According to DFT (PBE), B₃O₆Tm in R3, #146 (remark: 4f moments left out) has a magnetic moment of 0.00 μB/formula unit.

According to r2SCAN+rVV10, FePt₅ in P-62m, #189 has a magnetic moment of 5.38 μB/formula unit.

According to optB88-vdW+U, VInBiF6 in P3 (remark: another spin order may be lower) has a magnetic moment of 3.00 μB/formula unit.

At the r2SCAN+U level, Cu₃FeGa₂O₉Rh₂ in P-6m2, #187 (remark: the magnetic order is undecided) shows a magnetic moment of 1.67 μB/formula unit.